First-principles data

Formula	Space group	Method	Result
VTeSe	P3m1, No. 156	PBE+D3(BJ)	volume of the unit cell (3 atoms) 63.59 Å³; volume per atom 21.20 Å³
fluorite cadmium fluoride	-	PBE	volume of the unit cell 164.7 Å³; number of atoms in the cell 12
Sc₂PBi	P6₃/mmc, No. 194	HISS	volume of the unit cell (8 atoms) 180.2 Å³
Mn₄Co₈Zn₃In	Pm-3m, No. 221	LDA	volume of the unit cell (Z = 1) 176.4 Å³
niobium	-	r²SCAN	volume of the unit cell 36.08 Å³; number of atoms in the cell 2; volume per atom 18.04 Å³
PtAg₄Cu₃	Pmmm, No. 47	SevenNet-0 (machine-learned potential)	volume of the unit cell 123.7 Å³; number of atoms in the cell 8
BaAuSn	P6₃/mmc, No. 194	r²SCAN	volume of the unit cell 192.6 Å³; number of atoms in the cell 6
YAuO₂	P6₃/mmc, No. 194	MACE-MPA-0 (machine-learned potential)	volume of the unit cell 136.7 Å³; number of formula units Z 2
Mg₃HfIn₄	I4/mmm, No. 139	r²SCAN	volume of the unit cell (Z = 2) 350.9 Å³
magnesium thiogallate	I-42m, No. 121	r²SCAN	volume of the unit cell (14 atoms) 307.6 Å³
Nb₂CuCS₂	P3m1, No. 156	r²SCAN	volume of the unit cell 88.10 Å³; number of atoms in the cell 6
LiHfPtGa	F-43m, No. 216	LDA	volume of the unit cell (16 atoms) 237.4 Å³; volume per atom 14.84 Å³
Y₂ZnAl	P4/mmm, No. 123	PBEsol	volume of the unit cell 89.10 Å³; number of atoms in the cell 4
ZrNiCuSi₂	I-4m2, No. 119	SevenNet-l3i5 (machine-learned potential)	volume of the unit cell 141.6 Å³; number of formula units Z 2
2H-tungsten diselenide	-	r²SCAN+rVV10	volume of the unit cell 124.0 Å³; number of formula units Z 2
Ti5Al4	I4/mmm	PBEsol	volume of the unit cell (Z = 2) 287.1 Å³; volume per atom 15.95 Å³
SnO2	C2/m	r²SCAN	volume of the unit cell 230.0 Å³; number of atoms in the cell 18
HgGeBr4	C2/m	r²SCAN+rVV10	volume of the unit cell (Z = 2) 351.1 Å³
Rb₃CaNp₂S₆	C2/m, No. 12	r²SCAN+rVV10	volume of the unit cell 671.3 Å³; number of atoms in the cell 24; volume per atom 27.97 Å³
Zr₃S₂Se₄	P3m1, No. 156	rev-vdW-DF2	volume of the unit cell 218.0 Å³; number of atoms in the cell 9
AuAsTe	C2/m, No. 12	r²SCAN+rVV10	volume of the unit cell (Z = 4) 337.7 Å³
honeycomb lithium iridate	-	SCAN	volume of the unit cell 214.6 Å³; number of atoms in the cell 24
Mg₄S₂SeTe	P-4m2, No. 115	r²SCAN	volume of the unit cell 207.6 Å³; number of formula units Z 1; volume per atom 25.95 Å³
MgVO₃	C2/m, No. 12	r²SCAN+U	volume of the unit cell 257.4 Å³; number of formula units Z 4